First-principles data

formula  space group  system  method  remark  result
monoclinic tin hexathiohypodiphosphate  Pc, #7  -  PBE0  it relaxed far from the starting structure  calculated E_g (direct) 3.66 eV
orthorhombic VCrC  P2₁2₁2, #18  (101) surface  DFT-r2SCAN  -  work function φ 3.54 eV
tetragonal Ga₂Se₅  I4/m, #87  hole carriers  HSE06+SOC  -  Seebeck coefficient at 900 K and a carrier concentration of 1e+18 cm⁻³ 761 uV/K; Seebeck coefficient at 900 K and a carrier concentration of 1e+19 cm⁻³ 562 uV/K; Seebeck coefficient at 900 K and a carrier concentration of 1e+20 cm⁻³ 364 uV/K; Seebeck coefficient at 900 K and a carrier concentration of 1e+21 cm⁻³ 165 uV/K
tetragonal La₂Ni₄AlGe₃  P4̄m2, #115  -  DFT-r2SCAN  -  ω_p 3.85 eV; r.m.s. Fermi speed 3.70 ×10⁵ m/s; ρλ 13.4 ×10⁻¹⁶ Ω m²; min. plasma freq. 2.49 eV; maximum plasma energy ħω_p 4.37 eV; ρλ product along the best axis 10.4 ×10⁻¹⁶ Ω m²
monoclinic K₂LiNbO₄  P2₁/c, #14  -  DFT-r2SCAN  -  m_e* 0.61 m_0
M'-terbium orthotantalate  -  600 K  DFT-r2SCAN  -  lattice heat conductivity 3.8 W/mK; κ_lat without phonon-isotope scattering 3.8 W/mK; κ_lat (grain size 100 nm) 3.0 W/mK; phononic thermal diffusivity 1.2 mm²/s; isochoric heat capacity per unit volume 3.10 MJ/(m³ K); heat-capacity-weighted anharmonic linewidth (% of frequency) 4.1
CdIn2GeAs4  I-42m  electrons  r2SCAN+SOC  The undoped crystal's own electrons and holes change the coefficient by 10 μV/K or more up to 10¹⁸ per cm³ at 600 K and up to 10¹⁸ at 900 K, and the second set's often at heavier doping and lower temperature too. Those values hang on the gap, and on giving electrons and holes the same relaxation time. r2SCAN usually makes a gap too narrow. HSE06 gives these bands a gap of 0.44 eV  Seebeck coefficient at 300 K and a carrier concentration of 1e+18 cm⁻³ -73 uV/K; Seebeck coefficient at 300 K and a carrier concentration of 1e+19 cm⁻³ -32 uV/K
trigonal RbBiMnI₆  P312, #149  -  r2SCAN+U+rVV10  -  E_hull 41 meV atom⁻¹; density 4.61 g/cm^3; spin-orbit-corrected formation energy per atom -0.818 eV atom⁻¹